r²SCAN+rVV10 run on a-HfTaZrPbOx (Hf:Ta:Zr:Pb = 61:17:17:5) (remark: a learned potential made the glass) finished: mean Born charge (Hf) = 5.04 e, mean Born charge (O) = -2.52 e, mean Born charge (Pb) = 3.17 e, mean Born charge (Ta) = 5.95 e, mean Born charge (Zr) = 5.19 e